Simulation summary

V$_{4}$N$_{2}$AsSb [P$\bar{6}$m2], at the lattice parameters of Ti$_{4}$N$_{2}$AsSb by HSE03 → D(E) averaged from about 0.2 eV below to about 0.2 eV above E$_{F}$ 0.795 states/eV per atom